Computed values

With r2SCAN, we obtain for InIrRuSn3 (No. 160) a net magnetic moment of 0.00 μB/formula unit.

Calculations on ilmenite-type MnNiO3 (No. 148) with optB88-vdW+U yield a net magnetic moment of 1.0 μB/formula unit.

Calculations on Ge3MoSr3V2 (No. 59) with r2SCAN yield a net magnetic moment of 0.00 μB/formula unit.

Calculations on Na2S (P63/mmc) with r2SCAN+rVV10 yield a net magnetic moment of 0.00 μB/formula unit.